DFT-r2SCAN predicts that Ca2SeS (No. 166) has a mean longitudinal polar phonon of 38 meV.